TaMnNi5Rh [Pmmm, No. 47] (uniaxial [010] strain of -1.6%) was studied in MS1, where its net spin moment equals 0.70 Bohr magnetons per atom.